1. MnCrV8 [C2/m, No. 12]: MACE-MPA-0 (machine-learned potential) cell volume V 256.5 Å³, number of atoms in the cell 20
2. GaPdZr6 [Pm-3, No. 200]: r²SCAN unit cell volume (Z = 1) 164.4 Å³, volume per atom 20.54 Å³
3. vanadium diphosphide [P6/mmm, No. 191]: r²SCAN cell volume V 38.64 Å³, number of atoms in the cell 3
4. TiSi3O8 [P2/m, No. 10]: GGA-PBEsol unit cell volume 101.7 Å³, number of atoms in the cell 12
5. LaSrPTe [R3m, No. 160]: r²SCAN cell volume (hexagonal axes) 389.4 Å³, number of atoms in the cell 12
6. WCuSe4 [P2/m, No. 10]: LDA volume of the unit cell (Z = 1) 119.9 Å³
7. Ac2ZnO2Br4 [P-4m2, No. 115]: r²SCAN cell volume (Z = 1) 239.4 Å³, volume per atom 26.60 Å³
8. BaMgPt2Al [I-4m2]: SCAN unit cell volume 215.1 Å³, number of formula units Z 2
9. MoSBr [F-43m, No. 216]: r²SCAN volume of the conventional unit cell (48 atoms) 1007 Å³, volume per atom 20.98 Å³
10. GeCr2VSe2S4 [P1, No. 1]: GGA-PBEsol cell volume V (10 atoms) 178.9 Å³
11. Au2AgGa [I4/mmm]: HSE06 unit-cell volume 137.6 Å³, number of formula units Z 2
12. cubic barium disilicide: r²SCAN unit-cell volume (12 atoms) 306.2 Å³
13. SnAu4Mg [F-43m, No. 216]: GGA-PBEsol cell volume V 466.5 Å³, number of atoms in the cell 24
14. AlNiBa2 [R3m, No. 160]: GGA-PBEsol conventional cell volume (hexagonal axes) 416.5 Å³, number of formula units Z 3
15. Al6Zn2Co [P-62m, No. 189]: r²SCAN unit cell volume (9 atoms) 132.5 Å³, volume per atom 14.73 Å³
16. Ge5HfN8 [Pm, No. 6]: revPBE unit cell volume (14 atoms) 191.8 Å³
17. Na2AlO4B [P21/c, No. 14]: r²SCAN unit cell volume 399.7 Å³, number of atoms in the cell 32
18. Ir2BaAs2 [I4/mmm, No. 139]: r²SCAN cell volume V 214.9 Å³, number of formula units Z 2, volume per atom 21.49 Å³
19. MgSrPF [P4/nmm, No. 129]: mBEEF cell volume (Z = 2) 160.5 Å³
20. AuAg4Sr [P-6m2, No. 187]: r²SCAN unit cell volume 129.1 Å³, number of formula units Z 1
21. Sc2Co17B3 [R-3m]: GGA-PBE unit-cell volume (hexagonal axes, 66 atoms) 757.7 Å³
22. Cs2SbBrCl5 [I41/amd, No. 141]: HSEsol unit cell volume 2316 Å³, number of atoms in the cell 72
23. Zn6HgSe7 [R3m, No. 160]: PET-MAD-S 1.6 (machine-learned potential) unit cell volume (hexagonal axes) 992.7 Å³, number of atoms in the cell 42, volume per atom 23.64 Å³
24. Ni2TiSc [P4/mmm, No. 123]: GGA-PBEsol unit cell volume 57.09 Å³, number of formula units Z 1
25. Sn2Au2Sr [P4/nmm, No. 129]: LDA unit cell volume 241.7 Å³, number of formula units Z 2
26. TaTi2Se2Te4 [P3m1, No. 156]: rVV10 conventional cell volume (Z = 1) 243.1 Å³
27. VMg2I6 [C2/m, No. 12]: r2SCAN+U+rVV10 volume of the unit cell 608.6 Å³, number of atoms in the cell 18, volume per atom 33.81 Å³
28. NiCo3Zr4Si4 [I-42m, No. 121]: GGA-PBEsol cell volume V (24 atoms) 381.5 Å³
29. Cu12Ni5Ca2 [R-3m, No. 166]: r²SCAN cell volume (hexagonal axes) 744.4 Å³, number of atoms in the cell 57
30. Cu4RhSc [F-43m, No. 216]: r²SCAN unit cell volume 316.6 Å³, number of formula units Z 4
31. shandite-type Ni3Sn2S2 [R-3m]: r²SCAN cell volume V (hexagonal axes, 21 atoms) 342.0 Å³
32. Sc3KO5 [Pnma, No. 62]: r2SCAN+rVV10 unit cell volume 489.6 Å³, number of formula units Z 4